| compound | symmetry | method | inverse range of the screening [Å⁻¹] |
|---|---|---|---|
| Ba3Ga3TaSi2O14 | P321 | a fit to the RPA's screening (on r2SCAN's bands) | 1.38 |
| Cs2AgNbS4 | Fddd | a fit to the RPA's screening (on r2SCAN's bands) | 1.20 |